Simulation summary

PET-OMat-S (machine-learned potential) predicts that In2Ga2PSb3 in R3m has a G_VRH of 23.80 GPa, an aggregate Young's modulus Y (VRH) of 60.43 GPa, a C11 of 78.94 GPa, a C12 of 27.01 GPa, a C13 of 23.01 GPa and a C33 of 89.50 GPa.
SevenNet-l3i5 (machine-learned potential) gives CdHg2ZnS4 in Amm2 a G_VRH of 15.90 GPa, an aggregate Young's modulus Y (VRH) of 43.33 GPa, a highest Gamma-point phonon wavenumber of the calculated cell of 281.1 cm-1, a mixing energy relative to Cd3ZnS4 and Hg3ZnS4 in the Amm2 structure of 1.151 meV atom⁻¹, a VRH Poisson's ratio of 0.363 and a polycrystalline longitudinal elastic wave velocity vl of 3.549 km/s.